## Sr2SeH2 (space group I4/mmm)
PET-MAD-S 1.6+D3(BJ) (machine-learned potential) results
cell volume: 198.3 Å³
number of formula units Z: 2

## SnZnS2 (space group C2)
r2SCAN results
unit cell volume (Z = 2): 183.3 Å³

## monoclinic Mn6SSe2Te3 (space group Pm, no. 6)
PBEsol results
remark: not the ground state
unit cell volume: 316.5 Å³
number of atoms in the cell: 12
volume per atom: 26.37 Å³

## cubic SnHg3S4 (space group P-43m, no. 215)
HSE06 results
unit-cell volume: 222.5 Å³
number of formula units Z: 1

## W2IrNi (space group Pmm2)
PBEsol results
cell volume: 55.76 Å³
number of formula units Z: 1

## orthorhombic BaRh (space group Cmcm, no. 63)
r2SCAN+rVV10 results
unit cell volume (8 atoms): 237.1 Å³

## ZnCdAl2Cl8 (space group P1)
r2SCAN+D3(BJ)-ATM results
cell volume: 317.2 Å³
number of formula units Z: 1

## zinc-blende AlP
PBEsol results
conventional cell volume (Z = 4): 163.6 Å³

## B1 CaSe
HSE06 results
cell volume: 209.8 Å³
number of atoms in the cell: 8
volume per atom: 26.22 Å³

## CdSnZn2Te4 (space group I-4)
HSE06 results
cell volume (Z = 2): 549.8 Å³

## monoclinic ZrO2
r2SCAN results
unit-cell volume (12 atoms): 141.7 Å³
volume per atom: 11.81 Å³

## orthorhombic HfZr2 (space group Pnma, no. 62)
r2SCAN results
unit cell volume (12 atoms): 277.3 Å³